First-principles data

According to a thermal average over PBEsol's bands (fitted to HSE06's), potassium magnesium hydride (KMgH3) [No. 221] has a hole conductivity effective mass (HSE06 bands) of 0.698 m_e.